Computed values

According to r²SCAN+rVV10, NbP(103) grown on CuSe2(010) has a W_sep of 1.01 J m⁻², a shortest film–substrate distance of 2.34 angstrom and a contact potential difference Φ(film) − Φ(substrate) of -0.23 eV.
At the r²SCAN+SOC level, tetragonal TiMnPt6 [P4/mmm, tetragonal] shows a magnetic anisotropy energy density of -1.96 MJ/m³, an anisotropy energy E_ani of -1.5 meV per magnetic atom and a spin magnetization of 0.47 T.